{"formula": "Zn₂TeSe", "sg": "#160", "xc": "r2SCAN", "density [g/cm³]": 5.47, "ΔE vs. competing phases [meV/atom]": 31, "atomization energy per atom [eV/atom]": 2.61}